formula	space group	theory	hull distance [meV per atom]	cohesive energy (E_coh) [eV atom⁻¹]	density of states at the Fermi level [per eV per atom]	band value of the electronic specific heat coefficient [mJ/(mol K²)]	volumetric mass density [g cm⁻³]
Gd2InGe2	P4/mbm	DFT (r2SCAN)	0.0	4.42	0.50	5.90	8.18